Calculated properties

[DFT-r2SCAN] BaSi3 (P63/mmc): mass density = 3.92 g/cm^3, formation energy with respect to competing phases = 116 meV/atom, atomisation energy per atom = 4.24 eV per atom, Fermi-level density of states = 0.34 per eV per atom
[DFT-r2SCAN] intermetallic Ir3In2Ga2 (P4/mmm): mass density = 13.67 g/cm^3, atomisation energy per atom = 4.92 eV per atom, Fermi-level density of states = 0.16 per eV per atom
[DFT-r2SCAN] LaRh3B2 (lanthanum rhodium boride) (P6/mmm): mass density = 9.52 g/cm^3, formation energy with respect to competing phases = 21 meV/atom, Fermi-level density of states = 0.48 per eV per atom
[DFT-PBEsol] SbS2 (P-3m1): mass density = 4.46 g/cm^3, Fermi-level density of states = 0.54 per eV per atom